{"compound": "RuCuNb2", "space_group": "P4/mmm", "method": "r²SCAN", "single-crystal elastic constant C13 [GPa]": 188.1, "single-crystal elastic constant C33 [GPa]": 226.1, "single-crystal elastic constant C44 [GPa]": 65.32, "orientationally averaged unscreened plasma frequency [eV]": 4.760, "basal-plane Drude plasma energy ħω_p [eV]": 5.375, "bare c-axis plasma frequency ωp,c [eV]": 3.193}
{"compound": "MgCd2Te3", "space_group": "I-4m2", "method": "PBEsol", "single-crystal elastic constant C13 [GPa]": 34.13, "single-crystal elastic constant C33 [GPa]": 48.90, "single-crystal elastic constant C44 [GPa]": 18.28, "Voigt-Reuss-Hill Poisson ratio ν_VRH": 0.350, "longitudinal sound velocity vl (polycrystalline) [km s⁻¹]": 3.334, "polycrystalline transverse sound velocity [km s⁻¹]": 1.601}
{"compound": "MgGeO2", "space_group": "R-3m", "method": "PBEsol", "single-crystal elastic constant C13 [GPa]": 96.36, "single-crystal elastic constant C33 [GPa]": 277.9, "single-crystal elastic constant C44 [GPa]": 54.10, "Voigt-Reuss-Hill Poisson ratio ν_VRH": 0.300, "longitudinal sound velocity vl (polycrystalline) [km s⁻¹]": 6.818, "polycrystalline transverse sound velocity [km s⁻¹]": 3.645}
{"compound": "K4CdSb2", "space_group": "R-3m", "method": "LDA", "single-crystal elastic constant C13 [GPa]": 6.89, "single-crystal elastic constant C33 [GPa]": 35.11, "single-crystal elastic constant C44 [GPa]": 3.25, "Voigt-Reuss-Hill Poisson ratio ν_VRH": 0.308, "longitudinal sound velocity vl (polycrystalline) [km s⁻¹]": 2.800, "polycrystalline transverse sound velocity [km s⁻¹]": 1.475}